DFT results

rhombohedral Mg3S2 [R32] by DFT-PBE -> enthalpy of formation -0.6 eV/atom
orthorhombic NiEuGe [Pnma] by DFT-r2SCAN -> enthalpy of formation -0.5 eV/atom
CsLiBr2 [I-42d] by DFT-r2SCAN -> enthalpy of formation -1.9 eV/atom
monoclinic Ta2La2O9 [C2/m] by vdW-DF2 -> enthalpy of formation -3.2 eV/atom
hexagonal Tc2Sm [P6_3/mmc] by DFT-PBE -> enthalpy of formation 0.0 eV/atom
Li2FeF4 [P41] by r2SCAN+U -> enthalpy of formation -2.9 eV/atom
orthorhombic LuGeTe4 [Cmcm] by r2SCAN+D4 -> enthalpy of formation -0.6 eV/atom
tetragonal Bi2YO4Br [P4/mmm] by DFT-r2SCAN -> enthalpy of formation -2.2 eV/atom
monoclinic Be2SrF6 [P2] by DFT-r2SCAN -> enthalpy of formation -3.7 eV/atom
tetragonal Al4SiS4 [I-4] by r2SCAN+rVV10 -> enthalpy of formation -0.9 eV/atom
tetragonal TiSiC2 [P-4m2] by DFT-PBEsol -> enthalpy of formation 0.0 eV/atom
rhombohedral dinickel trioxide (Ni2O3) [R-3] by DFT-HSE06 -> enthalpy of formation -1.0 eV/atom; vs experiment: Ni2O3 (phase not stated): formation enthalpy = -489.5 kJ/mol